Within HSE06 with spin–orbit coupling, Rb₂PdI₂Br₄ (I4/mmm, #139) is found to have a undoped Seebeck coefficient (a, 600 K) of 110 μV/K, a undoped Seebeck coefficient (a, 900 K) of 118 μV/K, a undoped Seebeck coefficient (c, 600 K) of -726 μV/K and a undoped Seebeck coefficient (c, 900 K) of -525 μV/K.
Hg₃SeS₂ (Cmc2₁, #36) was studied in r²SCAN with spin–orbit coupling (remark: The undoped crystal's own electrons and holes change the coefficient by 10 μV/K or more up to 10¹⁹ per cm³ at 300 K, up to 10²⁰ at 600 K and up to 10²⁰ at 900 K, and the second set's often at heavier doping and lower temperature too. Those values, of which some even have their sign reversed, hang on the gap, and on giving electrons and holes the same relaxation time. r2SCAN can close a real gap. HSE06 gives these bands a gap of 0.23 eV), where its undoped Seebeck coefficient (300 K) equals -60 μV/K, its undoped Seebeck coefficient (600 K) equals -59 μV/K and its undoped Seebeck coefficient (900 K) equals -58 μV/K.
Within HSE06 with spin–orbit coupling, LaCuSi (P6₃/mmc, #194) is found to have a undoped Seebeck coefficient (a, 300 K) of -13 μV/K, a undoped Seebeck coefficient (a, 600 K) of -24 μV/K, a undoped Seebeck coefficient (a, 900 K) of -29 μV/K, a undoped Seebeck coefficient (c, 300 K) of -14 μV/K, a undoped Seebeck coefficient (c, 600 K) of -32 μV/K and a undoped Seebeck coefficient (c, 900 K) of -53 μV/K.
YAgMgTe₃ (P2₁/m, #11) was studied in r²SCAN with spin–orbit coupling (remark: The undoped crystal's own electrons and holes change the coefficient by 10 μV/K or more up to 10¹⁸ per cm³ at 600 K and up to 10¹⁹ at 900 K, and the second set's often at heavier doping and lower temperature too. Those values, of which some even have their sign reversed, hang on the gap, and on giving electrons and holes the same relaxation time. r2SCAN usually makes a gap too narrow. HSE06 gives these bands a gap of 0.89 eV), where its undoped Seebeck coefficient (best conducting, 300 K) equals -836 μV/K, its undoped Seebeck coefficient (best conducting, 600 K) equals -497 μV/K, its undoped Seebeck coefficient (best conducting, 900 K) equals -371 μV/K, its undoped Seebeck coefficient (second, 300 K) equals 256 μV/K and its undoped Seebeck coefficient (second, 900 K) equals -73 μV/K.
CuAlTeS (Cc, #9) was studied in r²SCAN with spin–orbit coupling, where its undoped Seebeck coefficient (best conducting, 900 K) equals -269 μV/K, its undoped Seebeck coefficient (second, 900 K) equals -630 μV/K and its undoped Seebeck coefficient (third, 900 K) equals -775 μV/K.
Within r²SCAN with spin–orbit coupling, Ge3Si13 (P1) (remark: The undoped crystal's own electrons and holes change the coefficient by 10 μV/K or more up to 10¹⁹ per cm³ at 900 K, and the second set's often at heavier doping and lower temperature too. Those values hang on the gap, and on giving electrons and holes the same relaxation time. r2SCAN usually makes a gap too narrow. HSE06 gives these bands a gap of 1.07 eV) is found to have a undoped Seebeck coefficient (best conducting, 600 K) of -72 μV/K, a undoped Seebeck coefficient (best conducting, 900 K) of -22 μV/K, a undoped Seebeck coefficient (second, 600 K) of -92 μV/K, a undoped Seebeck coefficient (second, 900 K) of -38 μV/K, a undoped Seebeck coefficient (third, 600 K) of -59 μV/K and a undoped Seebeck coefficient (third, 900 K) of 18 μV/K.
Within r²SCAN with spin–orbit coupling, ZrSeS (P3m1) (remark: The undoped crystal's own electrons and holes change the coefficient by 10 μV/K or more up to 10¹⁹ per cm³ at 900 K, and the second set's often at heavier doping and lower temperature too. Those values hang on the gap, and on giving electrons and holes the same relaxation time. r2SCAN usually makes a gap too narrow. HSE06 gives these bands a gap of 1.19 eV) is found to have a undoped Seebeck coefficient (a, 600 K) of -86 μV/K, a undoped Seebeck coefficient (a, 900 K) of -96 μV/K, a undoped Seebeck coefficient (c, 600 K) of 478 μV/K and a undoped Seebeck coefficient (c, 900 K) of 403 μV/K.
Er₂MgGe₂ (P4/mbm, #127) was studied in HSE06, where its undoped Seebeck coefficient (a, 300 K) equals 4 μV/K, its undoped Seebeck coefficient (a, 600 K) equals 9 μV/K, its undoped Seebeck coefficient (a, 900 K) equals 15 μV/K, its undoped Seebeck coefficient (c, 300 K) equals -3 μV/K, its undoped Seebeck coefficient (c, 600 K) equals -6 μV/K and its undoped Seebeck coefficient (c, 900 K) equals -9 μV/K.
Within r²SCAN with spin–orbit coupling, Ge5Te4Se (I4/mmm) (remark: The undoped crystal's own electrons and holes change the coefficient by 10 μV/K or more up to 10¹⁸ per cm³ at 300 K, up to 10¹⁹ at 600 K and up to 10²⁰ at 900 K, and the second set's often at heavier doping and lower temperature too. Those values hang on the gap, and on giving electrons and holes the same relaxation time. r2SCAN usually makes a gap too narrow. HSE06 gives these bands a gap of 0.25 eV) is found to have a undoped Seebeck coefficient (600 K) of 100 μV/K.
Cu4In3AlSe8 (P1) was studied in HSE06 with spin–orbit coupling, where its undoped Seebeck coefficient (600 K) equals -622 μV/K and its undoped Seebeck coefficient (900 K) equals -414 μV/K.
Within r²SCAN with spin–orbit coupling, SrAg₂SiSe₂S₂ (C2, #5) (remark: The undoped crystal's own electrons and holes change the coefficient by 10 μV/K or more up to 10¹⁸ per cm³ at 900 K, and the second set's often at heavier doping and lower temperature too. Those values hang on the gap, and on giving electrons and holes the same relaxation time. r2SCAN usually makes a gap too narrow. HSE06 gives these bands a gap of 1.35 eV) is found to have a undoped Seebeck coefficient (best conducting, 600 K) of -210 μV/K, a undoped Seebeck coefficient (best conducting, 900 K) of -140 μV/K, a undoped Seebeck coefficient (second, 600 K) of -78 μV/K, a undoped Seebeck coefficient (second, 900 K) of -39 μV/K, a undoped Seebeck coefficient (third, 600 K) of -210 μV/K and a undoped Seebeck coefficient (third, 900 K) of -142 μV/K.
Within r²SCAN with spin–orbit coupling, BaAgBiTe₃ (P2₁/m, #11) (remark: The undoped crystal's own electrons and holes change the coefficient by 10 μV/K or more up to 10¹⁸ per cm³ at 300 K, up to 10¹⁹ at 600 K and up to 10²⁰ at 900 K, and the second set's often at heavier doping and lower temperature too. Those values, of which some even have their sign reversed, hang on the gap, and on giving electrons and holes the same relaxation time. r2SCAN usually makes a gap too narrow. HSE06 gives these bands a gap of 0.54 eV) is found to have a undoped Seebeck coefficient (third, 300 K) of -176 μV/K.